{"formula": "Ca2PCl", "sg": "Fd-3m", "xc": "r2SCAN+rVV10", "cell volume [Å³]": 1606, "number of atoms in the cell": 64, "volume per atom [Å³]": 25.10}
{"formula": "Fr2NbSeI5", "sg": "I4mm", "xc": "r2SCAN meta-GGA", "cell volume [Å³]": 795.9, "number of formula units Z": 2}
{"formula": "MnCo2Ir7", "sg": "Pm", "xc": "r2SCAN meta-GGA", "cell volume [Å³]": 135.9, "number of formula units Z": 1}
{"formula": "Rb", "sg": "I4/mmm", "xc": "GGA-PBEsol", "cell volume [Å³]": 172.4, "number of atoms in the cell": 2, "volume per atom [Å³]": 86.18}
{"formula": "Ag2HgPbS2Te2", "sg": "Aem2", "xc": "PET-OMat-S (machine-learned potential)", "cell volume (Z = 4) [Å³]": 982.4}
{"formula": "Ga3B2Sb5", "sg": "I-4m2", "xc": "r2SCAN meta-GGA", "cell volume (20 atoms) [Å³]": 484.8}
{"formula": "Sr2Zr7O16", "sg": "R-3", "xc": "HSEsol", "cell volume (hexagonal axes, 75 atoms) [Å³]": 928.5, "volume per atom [Å³]": 12.38}
{"formula": "CaPtGa6", "sg": "P4/mmm", "xc": "r2SCAN meta-GGA", "cell volume [Å³]": 150.3, "number of formula units Z": 1, "volume per atom [Å³]": 18.79}